formula & symmetry & theory & remark & conventional cell volume [Å³] & number of formula units Z \\
\hline
YLuPt2In4 & Amm2 & MACE-MPA-0 (machine-learned potential) & - & 353.9 & 2 \\
BaCaHf$_{2}$O$_{6}$ & Pm, No. 6 & MACE-MPA-0 (machine-learned potential) & doubtful & 145.3 & 1 \\